First-principles data

We ran PET-OMat-S (machine-learned potential) on Fe4Pt4Pd2Mn5Ni (space group P2/m) (remark: not the ground state) and found that its unit cell volume is 218.5 Å³, its number of formula units Z is 1 and its volume per atom is 13.66 Å³. We ran r²SCAN+rVV10 on K3Nb2Se11 (space group P2_1/c) and found that its unit cell volume (64 atoms) is 1803 Å³ and its volume per atom is 28.17 Å³.